Computed values

Q: What does r²SCAN give for CdSnO3 (Pnma)?
A: The cell volume V is 242.4 Å³ and the number of formula units Z is 4.